DFT results

Mg2Pd8Pt3 (space group P-1) was studied in DFT (r2SCAN), where its E_hull equals 32 meV/atom, its cohesion energy equals 4.43 eV per atom, its density of states at the Fermi level equals 1.23 per eV per atom, its bare linear specific-heat coefficient γb equals 37.7 mJ/(mol K²), its ρ equals 12.55 g/cc and its ΔEf with SOC equals -0.325 eV per atom.
the Ti-Ir-Co-Pt compound TiIrCoPt (space group F-43m) was studied in PBEsol+DMFT, where its Sommerfeld coefficient γ equals 44.28 mJ/(mol K²).